First-principles data

In2B2P3Sb (R3m, no. 160) was studied in PBEsol, where its bulk modulus equals 83 GPa.

Within r2SCAN, Mg4PtAu (P4/mmm, no. 123) is found to have a modulus of elasticity in shear of 20.8 GPa, a Young modulus of 56.4 GPa, a ν of 0.36, a crystal density of 6.46 g/cc, a hydrostatic bulk modulus of 66.7 GPa and a universal anisotropy index A^U of 0.17.

RaSr2F6 (I4/mmm) was studied in r2SCAN, where its Bader partial charge averaged over Ra sites equals 1.74 e, its Bader partial charge averaged over Sr sites equals 1.73 e and its Bader partial charge averaged over F sites equals -0.87 e.

a-W59Cu41 (at.%) was studied in r2SCAN (remark: a learned potential made the glass; not converged), where its thermoelectric power at room temperature equals -0.4 μV K⁻¹.